Calculated properties

According to r2SCAN+U+rVV10, Fe2CdKBr8 (C2/m) has a states at the Fermi level per eV per atom of its element (Cd 4d) of 0.008, a states at the Fermi level per eV per atom of its element (Fe 3d) of 2.04 and a states at the Fermi level per eV per atom of its element (Br 4p) of 0.20.

At the r²SCAN level, Ag4TeSe5 (I4/m) shows a bulk modulus of 68 GPa.

At the r²SCAN level, Mg3SrGeN4 (I4_1/a) shows an energy above hull of 0.0 meV/atom, a cohesive energy of 4.23 eV/atom and a density of 4.09 g/cm³.

According to r²SCAN, Al2Sr10ClF25 (Fd-3m) has a bulk modulus of 75 GPa.

At the Boltzmann equation in the hybrid HSE06 level, ZnIn2SnP4 (P-42m) (temperature: 300) shows a mean lattice thermal conductivity at 300 K by the Boltzmann equation in HSE06 of 44.21 W/(m K), a lattice thermal conductivity in its worst direction at 300 K by the Boltzmann equation in HSE06 of 44.05 W/(m K), a ratio of the best direction's lattice thermal conductivity to the worst's at 300 K by the Boltzmann equation in HSE06 of 1.01, a mean width of the phonons, as a share of their frequency, in HSE06 at 300 K of 0.4 % and a share of the lattice thermal conductivity that is tunnelling between modes at 300 K by the Boltzmann equation in HSE06 of 0.11 %.

According to r²SCAN, Mg2Sr11Si10 (C2/m) has a states at the Fermi level per eV per atom of its element (Sr 4d) of 0.17 and a states at the Fermi level per eV per atom of its element (Si 3p) of 0.10.

At the PBEsol level, Zr4Si4Te2SeS (Imm2) shows a density of states within about 0.4 eV of the Fermi level of 0.182 states/eV per atom and an energy relative to the I4mm order of 18.87 meV/atom.

At the r2SCAN with HSE06 band edges level, a Sn atom occupying an In lattice site in MoIn2O6 (P4_2/mnm) (at the defect's most favorable μ limit) (remark: further charges may be stable; Its formation energy is below zero at every Fermi level, so either the crystal takes up this defect in bulk, or a competing phase that would limit it isn't listed) shows a formation energy with Fermi level at valence band top (charge +1) of -2.62 eV and a formation energy with Fermi level at valence band top (charge 0) of -0.64 eV.

At the r2SCAN and r2SCAN+rVV10 level, CdIn4P4S (R3m) shows an electronic permittivity of 8.76, an ionic permittivity of 3.15, a refractive index of 2.96, a birefringence of 0.043, a reflectance below the gap of 0.245 and an electronic polarisability of 43.8 Å³ per formula unit.

According to r²SCAN, Ag2PtBa5O (Cmc2_1) has a resistivity times mean free path along worst axis of 60.1 ×10⁻¹⁶ Ω m².

At the r²SCAN level, Al6AgCa2 (C2/m) shows an absorption of a small sphere in water (400 to 700 nm) of 11 μm²/μm³ and an absorption of a small sphere in water (700 to 1350 nm) of 4.1 μm²/μm³.

At the HSE06 with spin–orbit coupling level, free holes in calcium magnesium nitride (P-3m1) shows a highest power factor over relaxation time (with a coefficient of at least 100 microvolt per K, 300 K) of 19 ×10¹⁰ W/(m K² s).

At the r2SCAN with spin–orbit coupling level, C5H9Br3O2 (P2_1/m) shows a r2SCAN gap with the coupling of 2.76 eV.

At the r²SCAN level, MnYSi2 (Pnma) shows a volume of 17.4 Å³/atom.

At the r2SCAN+U level, Co2Na5O5 (C2/c) shows a calculated band gap of 1.89 eV.

At the PBEsol level, CoIn6 (P4/mmm) (+2% uniaxial strain along [100]) shows a density of states within about 0.2 eV of the Fermi level of 0.612 states/eV per atom, an energy relative to the unstrained cell of 2.180 meV/atom and a uniaxial stress, positive in tension of 1.212 GPa.

At the r2SCAN+rVV10 level, C13H9N2O3ReS (P-1) shows a quadrupole coupling size (S) of 28.6 MHz and a highest NQR line (S) of 15.7 MHz.

According to r²SCAN, Rh6CaSi3As (P-6m2) has a share of the positive part of the expansion at 300 K that modes with a negative Grüneisen parameter cancel, by r2SCAN of 0.00 % and a mean linear thermal expansion at 300 K in the full quasi-harmonic approximation by r2SCAN of 9.1 10⁻⁶/K.

According to r2SCAN+rVV10, UTl2Br8 (C2/m) has a formation energy of -1.08 eV/atom.

At the r²SCAN level, the (11-1) surface plane of AlCuTeSe (Cc) (outermost layer Te, subsurface Al, Te and Al, from the bulk band edges) shows a surface electron affinity of 3.65 eV.

According to HSE06, La3AsP2 (I4/mmm) has a calculated band gap of 0.00 eV.

According to PBEsol+DMFT at 600 K with U = 5 eV and a fixed double counting, Zn3NiMgLi3P4 (P-43m) (u: 5.0, double counting: fixed, kelvin: 600) has a magnetic ions' share of the states at the poorer edge of the gap by DMFT, taken as 0 if there is no gap or a wide band sets it of 0.00 %.

At the r²SCAN level, Pt5YSi (P4/mmm) shows a reflectance (450 nm) of 62 %, a reflectance (550 nm) of 56 %, a reflectance (633 nm) of 56 % and a reflectance (650 nm) of 56 %.

According to r²SCAN, SnRh2Sr6 (Immm) has an electrons outside the atoms per formula unit of 0.65.

At the r²SCAN level, YPdPtIn (P-6m2) shows an electrons per atom (filled shells, Y 4d) of 1.9, a band centre from the Fermi level (filled shells, Y 4d) of -2.67 eV, an electrons per atom (filled shells, Pd 4d) of 9.3, a band centre from the Fermi level (filled shells, Pd 4d) of -3.15 eV, an electrons per atom (filled shells, Pt 5d) of 9.0 and a band centre from the Fermi level (filled shells, Pt 5d) of -3.25 eV.

According to r2SCAN+rVV10 with HSE06 band edges, a TiC(100)/NiO(100) Schottky contact (remark: this method failed a lab check: a barrier's change between two metals on one substrate) has an electron barrier of 2.36 eV and a hole barrier of 2.27 eV.

At the r2SCAN+U shifted to the HSE06 gap level, Zn3Fe3As4O16 (P2_1/c) shows a refractive index at 589 nm (nearly perpendicular to the bc plane) of 1.86, a refractive index at 589 nm (along b) of 1.88 and a refractive index at 589 nm (at 4° from c) of 1.90.

At the r2SCAN+U level, SrCo3P4O14 (P2_1/c) (T/K = 600) shows a frequency below which heat is carried in 100 nm grains (50%) of 64 cm-1 and a frequency below which heat is carried in 100 nm grains (90%) of 228 cm-1.

At the r²SCAN level, a-Si0.57Al0.33Y0.1O1.785 (remark: a learned potential made the glass) shows a formation energy of -3.061 eV/atom.

At the r2SCAN+rVV10 level, the (001) surface of AlPS4 (P-42c) (ending in 2 S over AlP) shows a surface energy of 0.14 J/m2.

At the r²SCAN level, GaAl2B6 (R-3m) shows a lowest optical phonon at the zone centre (negative if imaginary) of 147.9 cm⁻¹.

At the r2SCAN+rVV10 shifted to the HSE06 gap level, Li2TlTmCl6 (R-3) shows a refractive index at 589 nm (across c) of 1.75 and a refractive index at 589 nm (along c) of 1.79.